Calculated properties

[r2SCAN+rVV10] Sc3GaN4 [Pm-3m]: magnetic moment = 0.00 μB per atom
[r2SCAN+rVV10] C11H11NO3 [P-1]: electron mass (at 6° from [10−1]) = 1.6 m_e, electron mass (at 26° from the normal to the bc plane) = 4.8 m_e, electron mass (at 3° from the normal to the ac plane) = 13 m_e
[Boltzmann equation in r2SCAN] MgO4Te [P2_1/c], temperature: 300: mean lattice thermal conductivity in r2SCAN at 300 K = 18.7 W/(m K), lattice thermal conductivity in its worst direction at 300 K by the Boltzmann equation in r2SCAN = 13.25 W/(m K), ratio of the best direction's lattice thermal conductivity to the worst's at 300 K by the Boltzmann equation in r2SCAN = 1.91, mean width of the phonons, as a share of their frequency, at 300 K by the Boltzmann equation in r2SCAN = 0.94 %, share of the lattice thermal conductivity that is tunnelling between modes at 300 K by the Boltzmann equation in r2SCAN = 1.36 %
[r²SCAN] BaBrHO [P6_3mc]: field gradient Vzz (Ba) = 10.0 ×10²¹ V/m², field gradient's asymmetry (Ba) = 0.00, quadrupole coupling size (Ba) = 57.1 MHz, highest NQR line (Ba) = 28.5 MHz, field gradient Vzz (O) = 12.9 ×10²¹ V/m², field gradient's asymmetry (O) = 0.00
[r²SCAN] Cs4Ge2O7Zn [P-1]: mean Bader charge (Cs) = 0.86 e, mean Bader charge (Zn) = 1.23 e, mean Bader charge (Ge) = 2.38 e, mean Bader charge (O) = -1.35 e
[r²SCAN] CoNiPt2 [P4/mmm]: states at Fermi level with spin-orbit coupling = 0.96 per eV per atom, cohesive energy with spin-orbit coupling = 5.00 eV/atom
[r²SCAN] intermetallic Ta6WMo5 [Immm]: states at the Fermi level per eV per atom of its element (Ta 5d) = 0.40, states at the Fermi level per eV per atom of its element (W 5d) = 0.69, states at the Fermi level per eV per atom of its element (Mo 4d) = 0.63
[r²SCAN] HgZnS2 [Pmc21]: electron Frohlich coupling = 0.578, electron polaron binding = 16 meV, electron polaron mass = 0.13 m_e, hole Frohlich coupling = 1.27, hole polaron binding = 35 meV, mean longitudinal polar phonon = 27 meV